rhombohedral Rb5CuP2 (space group R-3m); r2SCAN+rVV10; principal EFG component Vzz at the Cu site -10.8 ×10²¹ V/m²; Cu quadrupolar asymmetry parameter ηQ 0.00; Cu quadrupolar coupling constant CQ (absolute value) 57.5 MHz; highest zero-field quadrupole resonance frequency of the Cu nuclei 28.8 MHz; principal EFG component Vzz at the P site -0.69 ×10²¹ V/m²; P quadrupolar asymmetry parameter ηQ 0.00